Calculated properties

Mn3Al (P4/mmm, no. 123) | DFT (PBEsol) | cell volume (4 atoms) 44.14 Å³
CH2P4 (P1) | rVV10 | unit cell volume 132.7 Å³ | number of formula units Z 1
wurtzite GaN | DFT (r2SCAN) | cell volume V 45.75 Å³ | number of atoms in the cell 4
Fe7Rh (Im-3m, no. 229) | DFT (r2SCAN) | unit cell volume (Z = 2) 194.4 Å³
double perovskite LiLa2NbO6 | DFT (r2SCAN) | unit cell volume 257.2 Å³ | number of atoms in the cell 20
RbCsSc2Se4 (P-6m2, no. 187) | DFT (r2SCAN) | unit cell volume 227.0 Å³ | number of atoms in the cell 8 | volume per atom 28.38 Å³
TiZrSn2Sb2 (P4mm) | DFT (r2SCAN) | volume of the unit cell 137.8 Å³ | number of formula units Z 1
Mg3Hf2TiIr3Al3 (Imm2, no. 44) | DFT (r2SCAN) | cell volume 381.1 Å³ | number of formula units Z 2 | volume per atom 15.88 Å³